DFT results

* PbGa2Te4 (space group Cccm), (011) surface: r2SCAN+rVV10 surface ionization potential 5.81 eV
* LiBa2N (lithium barium nitride) (space group P4_2/nmc, #137), (110) surface, Ba-terminated, with N beneath: r2SCAN+rVV10 mean in-plane tensile surface stress 0.1 N/m
* AuOF (space group R-3, #148): r2SCAN with spin–orbit coupling (remark: The holes are so heavy that they may hop rather than move in bands, which the calculation assumes) undoped electrical conductivity over relaxation time along the a axis at 900 K 8.3e-05 ×10¹⁸ per Ω m s, intrinsic electrical conductivity in the c direction divided by the relaxation time at 900 K 0.00012 ×10¹⁸ per Ω m s
* cesium tetrafluoroarsenate(III) (space group P2_1, #4): r2SCAN meta-GGA (remark: signs depend on the cell's orientation) piezoelectric coefficient e34 0.03 C/m², piezoelectric coefficient e36 -0.06 C/m²
* Cu2CdSiSe2S2 (space group C2, #5): HSE06 hybrid DFT theoretical band gap 1.87 eV
* In3AlAsSb3 (space group R3m, #160): MACE-MPA-0 (machine-learned potential) G_VRH 19.23 GPa, E_VRH 50.45 GPa, elastic tensor component C11 76.33 GPa, elastic tensor component C12 31.99 GPa, elastic tensor component C13 26.27 GPa, elastic tensor component C33 79.83 GPa
* hexagonal FeInO3 (space group P63/mmc), (10-10) surface: the study of adsorption in HSE06+D4 (starting from r2SCAN's structures) H2O adsorption energy (HSE06+D4) -0.83 eV, NH3 adsorption energy (HSE06+D4) -1.36 eV, HSE06+D4 adsorption energy difference (H2O minus NH3) 0.53 eV
* intermetallic LiMn4Ir2Pt5 (space group P4/mmm, #123): r2SCAN meta-GGA mean atomic volume 14.3 Å³ per atom
* intermetallic ScMnCu4In2 (space group P4/mmm, #123): r2SCAN meta-GGA G-modulus 47.9 GPa, Young modulus 125 GPa, lateral contraction ratio ν 0.31, calculated density 7.83 g/cm³, K 108 GPa, A^U 2.4
* C4H4Ag2O4S (space group P2_1/c, #14): r2SCAN+rVV10 electron effective mass m_n* (density of states) 3.0 m_0, effective conduction band density of states (300 K) 1.3e+20 cm^-3, energy separation to the next conduction band 0.00 eV, effective hole mass 3.0 m_0, density-of-states mass m_d* for holes 4.4 m_0, effective density of states in the valence band at 300 K 2.3e+20 cm^-3
* Ba2H2Po (space group I4/mmm, #139): r2SCAN+rVV10 nearest-neighbour Ba–H distance 2.66 Å, nearest-neighbour Ba–Po distance 3.73 Å
* N-for-Ge/Si substitution at the NiSi0.5Ge0.5(10-1)/Si0.5Ge0.5(111) heterointerface, 1.88×10¹⁴ cm⁻²: r2SCAN meta-GGA (remark: another sort of site lies lower; a nearly equal site gives another shift; an idealized interface; this method failed its lab check) electron Schottky barrier height 0.27 eV, hole barrier height 0.33 eV
* HgCd7Te8 (mercury cadmium telluride) (space group F-43m, #216), valence-band holes: HSE06 with spin–orbit coupling maximum PF/τ at 300 K 5.5 ×10¹⁰ W/(m K² s), maximum PF/τ at 600 K 16 ×10¹⁰ W/(m K² s), maximum PF/τ at 900 K 28 ×10¹⁰ W/(m K² s)
* Na4PdIn3O8 (space group C2/m): r2SCAN meta-GGA distance to the convex hull 36 meV per atom, cohesive energy E_c 4.05 eV atom⁻¹, calculated density 5.73 g/cm³
* intermetallic La2PdCu3Al4 (space group P-4m2, #115): r2SCAN meta-GGA colour parameter L* 77, color coordinate a* 3, CIE 1976 b* coordinate 0.00, CIE 1976 a,b chroma 3
* Cu5Au4Zn2 (space group P2/m): r2SCAN meta-GGA interband contribution to ε_2 at 3 eV 9.1, interband contribution to ε_2 at 5 eV 5.0